First-principles data

According to r2SCAN, Li8PuS6 [R-3] has a unit cell volume (hexagonal axes) of 775.8 Å³ and a number of atoms in the cell of 45.
At the r2SCAN level, orthorhombic InGaO2 [Ima2] shows a unit-cell volume of 234.6 Å³ and a number of formula units Z of 4.
According to PET-MAD-S 1.6+D3(BJ) (machine-learned potential), chalcopyrite silver aluminum selenide has a volume of the unit cell (16 atoms) of 386.3 Å³ and a volume per atom of 24.15 Å³.
At the r2SCAN level, triclinic ScMoO2 [P-1] shows a unit cell volume of 886.3 Å³ and a number of formula units Z of 18.
At the HSE06 level, monoclinic Cu3AsSe3S [Cm] shows a cell volume (Z = 2) of 332.8 Å³.
According to PBE, FeB-type hafnium monosilicide has a volume of the conventional unit cell (Z = 4) of 137.4 Å³.
According to r2SCAN, hexagonal Sc3Ir3Ge2B [P-62m] has a cell volume V of 136.0 Å³, a number of formula units Z of 1 and a volume per atom of 15.11 Å³.
At the r2SCAN level, cubic Gd4PdCd [F-43m] shows a cell volume of 2649 Å³ and a number of formula units Z of 16.
At the r2SCAN level, tetragonal Li2PtSn [P4_2/mmc] shows a volume of the unit cell (Z = 2) of 126.8 Å³.
At the MACE-MPA-0 (machine-learned potential) level, Mg2ZnHgSeTe3 [Aem2] shows a volume of the conventional unit cell of 1031 Å³, a number of formula units Z of 4 and a volume per atom of 32.22 Å³.
At the HSE06 level, monoclinic Sc5SiSe2S2 [C2/m] shows a cell volume V (Z = 2) of 383.6 Å³.
According to r2SCAN, trigonal K2SnF6 (potassium hexafluorostannate) [P-3m1] has a cell volume of 137.2 Å³ and a number of formula units Z of 1.
According to OFR2, α-As2Te3 [C2/m] has a cell volume of 570.8 Å³ and a number of atoms in the cell of 20.
At the r2SCAN level, NiPo [P63/mmc] shows a unit cell volume of 80.72 Å³ and a number of atoms in the cell of 4.
According to HSE06+D3, orthorhombic K4Na2(O2)3 [Pbca] has a cell volume V (48 atoms) of 768.5 Å³.
According to PBE, rhombohedral Pb3CdSe2Te2 [R3m] has a volume of the unit cell (hexagonal axes) of 743.3 Å³ and a number of formula units Z of 3.
At the PBEsol level, tetragonal MnCo2Al2Ga2 [P-4m2] shows a cell volume of 90.36 Å³ and a number of atoms in the cell of 7.
At the r2SCAN level, tetragonal KZn4As3 [P4/mmm] shows a unit cell volume of 173.9 Å³ and a number of atoms in the cell of 8.
At the LDA level, hexagonal Os (osmium) [P6_3/mmc] shows a unit-cell volume of 27.66 Å³ and a number of atoms in the cell of 2.
At the GFN1-xTB (tight binding) level, tetragonal CrNb9 [P4/mmm] shows a unit cell volume of 180.0 Å³, a number of atoms in the cell of 10 and a volume per atom of 18.00 Å³.
At the PBEsol level, tetragonal IrCuAl2 [P4/mmm] shows a unit cell volume (Z = 1) of 52.57 Å³.
At the r2SCAN level, orthorhombic EuAl2S4 (europium thioaluminate) [Cccm] shows a conventional cell volume (28 atoms) of 646.8 Å³.
At the r²SCAN+rVV10 level, rhombohedral BiPa3S8 [R-3m] shows a volume of the conventional unit cell (hexagonal axes, 36 atoms) of 1103 Å³ and a volume per atom of 30.65 Å³.
At the HSE06 level, β-magnesium molybdate shows a cell volume V of 645.6 Å³ and a number of atoms in the cell of 48.
At the r2SCAN level, rhombohedral Ca3Ir2O6 [R-3c] shows a cell volume V (hexagonal axes, Z = 6) of 816.1 Å³.
At the r²SCAN+rVV10 level, LuHBrI [P63mc] shows a unit cell volume (Z = 2) of 184.7 Å³.
According to r²SCAN+D4, tetragonal TmOI (thulium oxyiodide) [P4/nmm] has a conventional cell volume of 138.2 Å³ and a number of formula units Z of 2.
According to Hartree-Fock, rhombohedral CdZn2In2O6 [R3m] has a cell volume (hexagonal axes, Z = 3) of 447.0 Å³.
According to rigid-ion Morse (force field), Ba3SrMg2Si4O14 [Cm] has a unit cell volume of 740.2 Å³, a number of atoms in the cell of 48 and a volume per atom of 15.42 Å³.
According to PBE+U, monoclinic Na2Co2O3F2 [C2] has a unit cell volume (Z = 4) of 532.4 Å³.
At the PBEsol level, ScAuGe [P63mc] shows a conventional cell volume (Z = 2) of 109.5 Å³.
At the r2SCAN level, Mg3Ir2In2 [R-3m] shows a cell volume V (hexagonal axes, 21 atoms) of 392.9 Å³.